Compound & Symmetry & Case & Theory & Result \\
\hline
La$_2$Rh$_4$GeSb$_3$ & P-4m2, #115 & - & r2SCAN & lanthanum electric field gradient (V$_{zz}$) 1.51 ×10²¹ V/m²; asymmetry parameter of the electric field gradient at La 0.68; magnitude of the La quadrupole coupling constant 7.54 MHz; maximum lanthanum nuclear quadrupole resonance (NQR) frequency 1.54 MHz; germanium electric field gradient (V$_{zz}$) -8.00 ×10²¹ V/m²; asymmetry parameter of the electric field gradient at Ge 0.00 \\
Hf5Sb4 & I4/m & on the lattice of Hf5Bi4 & HSE06 & D(E) averaged from about 0.2 eV below to about 0.2 eV above E$_F$ 0.711 states/eV per atom \\
Gd$_5$As$_2$O$_{10}$Br & C2/m, #12 & - & r2SCAN & hull distance 0.0 meV/atom; cohesive energy per atom 6.13 eV per atom; volumetric mass density 7.16 g cm⁻³ \\
Ag$_2$TeSe$_2$ & C2/m, #12 & - & r²SCAN+rVV10 & 4p-projected electron count per Se site in the occupied bands 4.6; normalized first moment of the occupied Se 4p projected density of states about E$_F$ -3.60 eV \\